Formula, Space group, Theory, Total magnetic moment per atom [μ_B/atom], experimental value
Ba7Ag2Au2, Imm2, r2SCAN, 0.00, -
YTiAu4, P4/mmm, r2SCAN, 0.00, -
Ba3U2VO9, P-3m1, r²SCAN+U, 0.00, -
PbMnF4, C2/c, r²SCAN+U, 0.00, -
FePd6Cu, P4/mmm, r2SCAN, 0.65, -
CaSc4, I4/mmm, r2SCAN, 0.00, -
Hg3V2O8, Cmce, HSE06, 0.00, -
ε-FeSi, P2_13, PBEsol, 0.00, "FeSi (phase not stated): saturation moment per atom = 0.1 μB (5 K, disordered alloy, per Fe atom, magnetisation measurements)"